Calculated properties

Task: estimate the r²SCAN result for intermetallic ZnAgIn in P4/nmm (on the lattice of AuAgIn).
Answer: product of resistivity and electron mean free path along the c direction 16.93 10⁻¹⁶ Ω m²

Q: What does PBEsol give for the strontium aluminum germanide Sr2Al3Ge in P-6m2?
A: The product of resistivity and electron mean free path along the c direction is 95.23 10⁻¹⁶ Ω m².